Calculated properties

compound & space group & method & volume of the conventional unit cell [Å³] & number of formula units Z \\
\hline
tetragonal ZrVS$_4$ & I$\bar{4}$ & r²SCAN & 323.7 & 2 \\